DFT results

GaAl2Sb3 (space group Cc) / perturbation theory (r2SCAN) / electronic dielectric constant supplied to AMSET: 11.5
KP6 (space group Pm-3m) / r2SCAN+D3(BJ) (remark: doubtful) / average DOS within approximately ±0.2 eV of the Fermi level: 0.289 states/eV per atom
Nb2MoAu2 (space group I4/mmm, tetragonal) / MACE-MPA-0 (machine-learned potential) / minimum optical phonon frequency ω_min at the Γ point (imaginary modes negative): 73.91 cm⁻¹
Y6SnTe3S2 (space group C2/m) / r2SCAN+rVV10 / unscreened intraband plasma energy: 3.42 eV / minimum Drude plasma frequency over polarization directions: 2.48 eV / energy of the lowest-lying plasmon: 16.13 eV / absorptance averaged over the solar spectrum in the opaque limit: 57 % / fraction of daylight transmitted by a 10-nm-thick film: 47 % / energy width ΔE of the hyperbolic window: 0.45 eV